Simulation summary

When MgTi3Ta2N6 (C2/m) is calculated with GGA-PBEsol, the net magnetic moment is 0.00 μB/formula unit.

We ran r²SCAN+rVV10 on CsVS3 (Immm) and found that its total magnetic moment is 0.00 μB/formula unit.

When CsCrTe2 (C2/m) is calculated with GGA-PBEsol (remark: another spin order may be lower), the magnetic moment per formula unit is 3.0 μB.

We ran r²SCAN+rVV10 on Sn3O2 (P4/nmm) and found that its magnetic moment per formula unit is 0.00 μB.

We ran r²SCAN+D4 on Bi2O2BrCl (P4mm) and found that its net moment is 0.00 μB per formula unit.

When CaAgMg2GaTe5 (C2221) is calculated with r²SCAN+rVV10, the net moment is 0.00 μB/formula unit.

We ran GGA-PBEsol on VMo2S4 (C2/m) (remark: other calculations of this phase find no net moment) and found that its total magnetic moment is 1.60 μB/formula unit.

When K2NaAlH5 (C2) is calculated with r2SCAN meta-GGA, the net moment per formula unit is 0.00 μB.

When Hf3C2As2 (P-3m1) is calculated with r2SCAN meta-GGA, the magnetic moment is 0.00 μB per formula unit.

When Ag2CdSnSe2S2 (C2) is calculated with r²SCAN+rVV10, the total spin moment per formula unit is 0.00 μB.

When Li15Al2Si3 (R3m) is calculated with GGA-PBE, the net magnetic moment is 0.00 μB per formula unit.

When BiPd2Te3 (Cm) is calculated with vdW-DF-cx, the total spin moment is 0.00 μB per formula unit.

When C10H24Cu2N4O8 (P-1) is calculated with HISS (remark: not the ground state), the net magnetic moment per formula unit is 2.00 μB.

When WO2 (Pbcn) is calculated with r²SCAN+U, the total magnetic moment is 0.00 μB/formula unit.

We ran r²SCAN+U on CoSeO4·H2O (C2/c) and found that its total spin moment per formula unit is 0.00 μB.

We ran r²SCAN+rVV10 on L11 NiCu (R-3m) (remark: the magnetic order is undecided) and found that its magnetic moment is 0.00 μB/formula unit.

When V2Pd7Te2 (Amm2) is calculated with GGA-PBEsol, the magnetic moment is 0.00 μB per formula unit.

We ran r2SCAN meta-GGA on HfIrSn (P-62m) and found that its magnetic moment is 0.00 μB per formula unit.

We ran HSE06 hybrid DFT on ZrTa2Fe3 (P4/mmm) and found that its total magnetic moment is 3.81 μB/formula unit.

We ran r2SCAN meta-GGA on Fe2P-type Pt2Ge and found that its total magnetic moment is 0.00 μB per formula unit.

We ran r2SCAN meta-GGA on NaCuMnTe2 (P3m1) (remark: other calculations of this phase find no net moment) and found that its net magnetic moment is 5.0 μB/formula unit.

We ran r²SCAN+rVV10 on KNiC13NF4 (P1) (remark: the magnetic order is undecided) and found that its magnetic moment per formula unit is 2.19 μB.

When Ti3C2As (R-3m) is calculated with r2SCAN meta-GGA, the net magnetic moment is 0.00 μB/formula unit.

We ran r²SCAN+rVV10 on chalcopyrite AgFeSe2 (I-42d) and found that its magnetic moment per formula unit is 0.00 μB.